{"formula": "Mg3CaBa4Ge4", "sg": "Pm", "xc": "DFT-HSE06", "avg. distance from Ca to its 4 NNs [Å]": 3.060, "avg. distance from Mg to its 4 NNs [Å]": 2.965}